Simulation summary

We ran HSE06 on the (100) surface of Sr3AlHO4 (I4/mcm) (ending in Sr over 2 O, from the bulk band edges) and found that its surface electron affinity is -1.33 eV.
We ran HSE06 on the LiSrSb (001) surface (Pnma, #62) (top layer Sr, then Sb, from the bulk band edges) and found that its surface electron affinity is 1.12 eV.
We ran r²SCAN on the (111) surface of elpasolite Cs2NaBiF6 (Fm-3m) (ending in half a plane of Na over CsF3, from the bulk band edges) and found that its surface electron affinity is -0.25 eV.
When the pyrite-type PtN₂ (110) surface (top layer PtN₂ (out of Pt₂N₂), then N, from the bulk band edges) is calculated with HSE06, the surface electron affinity is 3.08 eV.